Computed values

When La2AgSb4 [P-4m2] is calculated with r²SCAN+rVV10, the wavelength at the reflectance minimum is 570 nm and the R_min at the reflectivity dip is 35 %.

When Y2Pd2Ga [Immm] is calculated with r2SCAN meta-GGA, the 11 component of the elastic stiffness tensor in Voigt notation is 163 GPa, the 12 component of the elastic stiffness tensor in Voigt notation is 84.5 GPa, the 13 component of the elastic stiffness tensor in Voigt notation is 76.8 GPa, the 22 component of the elastic stiffness tensor in Voigt notation is 163 GPa, the 23 component of the elastic stiffness tensor in Voigt notation is 63.0 GPa and the 33 component of the elastic stiffness tensor in Voigt notation is 148 GPa.

We ran r²SCAN+rVV10 on tetragonal ZrSiS(001) deposited on cubic Ac(100) and found that its ideal work of separation is 1.49 J m-2, its closest atomic contact across the interface is 2.98 Å and its contact potential difference is 2.23 eV.

When BaSn2Bi [Cmcm] is calculated with r²SCAN+rVV10, the total DOS at the Fermi energy calculated with SOC is 0.54 per eV per atom.

We ran HSE06 hybrid DFT on Ba4GaSb [Pnma] and found that its calculated energy gap is 0.0 eV.

We ran an optimally tuned hybrid (PBE-based, with a spin-orbit correction) on Lu2O2S [P-3m1] and found that its calculated direct–fundamental bandgap difference (optimally tuned hybrid functional) is 0.07 eV.

When TiFeCo2Ir2Ga2 [P-4m2] is calculated with r2SCAN meta-GGA, the mean atomic volume is 13 Å^3/atom.

We ran r2SCAN meta-GGA on K4Mo2O6S2·3H2O [C2/c] and found that its first-order pressure coefficient of the electronic gap is -6.9 meV/GPa, its calculated derivative of the band gap with respect to ln V is 0.16 eV, its calculated change in the smallest direct energy gap per unit volumetric strain is -0.14 eV and its K is 23.2 GPa.

We ran r2SCAN meta-GGA on Pd8AuAs2 [C2/m] and found that its mean imaginary dielectric constant ε₂ due to interband transitions at wavelengths of 800 to 2500 nm is 39.

When SrLa4Zn5 [P4/mmm] is calculated with r2SCAN meta-GGA, the mean atomic volume is 27 Å^3/atom.

We ran r²SCAN+rVV10 on Bi4V2O11 [P1] and found that its K_0 is 32 GPa.

When TlPb6BiNiSi6O21 [R3c] is calculated with HSE06 hybrid DFT, the calculated energy gap is 3.7 eV.